When rock-salt SnP [Fm3̄m, No. 225] is calculated with SCAN, the unit-cell volume is 171.2 Å³ and the number of formula units Z is 4.
When Mg₂STe [P4̄m2, No. 115] is calculated with DFT (PBE), the unit-cell volume is 112.9 Å³ and the number of atoms in the cell is 4.
When InAg₂F₅ [Immm, No. 71] is calculated with optPBE-vdW, the unit-cell volume (Z = 2) is 252.1 Å³ and the volume per atom is 15.75 Å³.
We ran DFT (PBEsol) on Li3Ag3PAs [P3m1] and found that its unit-cell volume is 130.3 Å³ and its number of atoms in the cell is 8.
When SnGeN₂ [Ima2, No. 46] is calculated with r²SCAN+D3(BJ), the unit-cell volume is 219.6 Å³ and the number of atoms in the cell is 16.
We ran optB88-vdW on PtS₆F₂ [C2/m, No. 12] and found that its unit-cell volume is 355.6 Å³, its number of formula units Z is 2 and its volume per atom is 19.75 Å³.
We ran DFT (r2SCAN) on Nb₂Zr₂C₃ [C2/m, No. 12] and found that its unit-cell volume is 193.2 Å³, its number of atoms in the cell is 14 and its volume per atom is 13.80 Å³.
We ran EAM (force field) on Fe2PtNi [Cmmm] and found that its unit-cell volume is 94.44 Å³, its number of atoms in the cell is 8 and its volume per atom is 11.80 Å³.
When NaGaSe2 [I4/mcm] is calculated with DFT (r2SCAN), the unit-cell volume is 371.0 Å³, the number of formula units Z is 4 and the volume per atom is 23.19 Å³.
We ran HSE06+D3 on SiS [Imma, No. 74] and found that its unit-cell volume (8 atoms) is 194.2 Å³.
We ran r²SCAN+rVV10 on Sn₂Sb₂Te₂Se₃ [P3̄m1, No. 164] and found that its unit-cell volume (Z = 1) is 262.2 Å³.
We ran PET-OMat-S (machine-learned potential) on c-Si and found that its unit-cell volume (8 atoms) is 163.4 Å³ and its volume per atom is 20.42 Å³.